Computed values

| Formula | Symmetry | Functional | Distance to the valence top of the other spin [eV] |
|---|---|---|---|
| F8LaSr2 | Immm | r2SCAN | 0.11 |